| formula | space group | theory | result |
|---|---|---|---|
| Al₃InAs₂P₂ | Pmm2 | OFR2 | unit cell volume 181.3 Å³; number of atoms in the cell 8; volume per atom 22.66 Å³ |
| FeOHCl₂ | P1 | r2SCAN+rVV10 | unit cell volume 165.5 Å³; number of formula units Z 2 |
| CsCo2PuCl8 | R32 | r2SCAN+U | conventional cell volume (hexagonal axes) 1071 Å³; number of formula units Z 3 |
| chalcopyrite silver gallium selenide | - | MS-PBEl | cell volume V 404.7 Å³; number of formula units Z 4 |
| PuAgCd | P-6m2 | r2SCAN | volume of the unit cell (Z = 1) 67.08 Å³ |
| BiAgSr | P6₃mc | rev-vdW-DF2 | volume of the conventional unit cell (Z = 2) 180.9 Å³; volume per atom 30.15 Å³ |
| Ti4Nb3MoFe4 | P2/m | r2SCAN | conventional cell volume (Z = 1) 180.4 Å³ |
| BiMoO4 | C2/c | r2SCAN+rVV10 | cell volume V 318.0 Å³; number of formula units Z 4 |